{"formula": "TlPtBiO6", "sg": "P312", "case": "under biaxial strain of +0.8% in the (10-10) plane", "xc": "r²SCAN", "electronic DOS in a window of about ±0.2 eV centered on the Fermi energy [states/eV per atom]": 0.157, "strain energy per atom [meV per atom]": 0.877, "mean biaxial stress (tension positive) [GPa]": 1.513}
{"formula": "TiCoPtGa", "sg": "I-4m2", "case": "pressure: 8 GPa", "xc": "GGA-PBEsol", "electronic DOS in a window of about ±0.2 eV centered on the Fermi energy [states/eV per atom]": 0.419, "Fermi-surface average of vF [10⁵ m/s]": 2.254}
{"formula": "Ag2HgPbS2Te2", "sg": "C2", "case": "+2% uniaxial strain along [010], other dimensions held", "xc": "GGA-PBEsol", "electronic DOS in a window of about ±0.2 eV centered on the Fermi energy [states/eV per atom]": 0.274, "strain energy per atom [meV per atom]": 1.933, "uniaxial stress σ (positive in tension) [GPa]": 1.082}
{"formula": "Hf2Ir2Co2ZnIn", "sg": "P-4m2", "xc": "GGA-PBEsol", "electronic DOS in a window of about ±0.2 eV centered on the Fermi energy [states/eV per atom]": 0.376, "spin polarisation in the vicinity of the Fermi level [%]": 67.17, "maximum spin magnetic moment on a single atom [μB]": 0.614}
{"formula": "Nb4Ta3Mo2", "sg": "P-3m1", "case": "cell parameters taken from Nb4W3Mo2", "xc": "AM05", "electronic DOS in a window of about ±0.2 eV centered on the Fermi energy [states/eV per atom]": 1.001}
{"formula": "Ti3S2Te4", "sg": "P3m1", "case": "pressure: 2 GPa", "xc": "HSE", "remark": "doubtful: the average over energy may be far from the value at the Fermi level itself, and can even change the other way", "electronic DOS in a window of about ±0.2 eV centered on the Fermi energy [states/eV per atom]": 0.262}
{"formula": "La2PdAs2", "sg": "P63/mmc", "case": "at 1.5 GPa", "xc": "GGA-PBEsol", "electronic DOS in a window of about ±0.2 eV centered on the Fermi energy [states/eV per atom]": 0.231}
{"formula": "CaCu3Si", "sg": "I4mm", "xc": "HISS", "electronic DOS in a window of about ±0.2 eV centered on the Fermi energy [states/eV per atom]": 0.260}
{"formula": "Pt2CuGa", "sg": "P4/mmm", "xc": "LDA", "electronic DOS in a window of about ±0.2 eV centered on the Fermi energy [states/eV per atom]": 0.192}
{"formula": "Ta2Co7", "sg": "C2/m", "xc": "HSE", "electronic DOS in a window of about ±0.2 eV centered on the Fermi energy [states/eV per atom]": 0.372, "spin polarisation in the vicinity of the Fermi level [%]": -10.15, "maximum spin magnetic moment on a single atom [μB]": 2.042}
{"formula": "TiTaWRh", "sg": "F-43m", "xc": "HSE", "remark": "doubtful", "electronic DOS in a window of about ±0.2 eV centered on the Fermi energy [states/eV per atom]": 0.271}
{"formula": "ScCoNiGe2", "sg": "I-4m2", "xc": "OFR2", "electronic DOS in a window of about ±0.2 eV centered on the Fermi energy [states/eV per atom]": 0.550, "spin polarisation in the vicinity of the Fermi level [%]": 24.93, "maximum spin magnetic moment on a single atom [μB]": 0.756}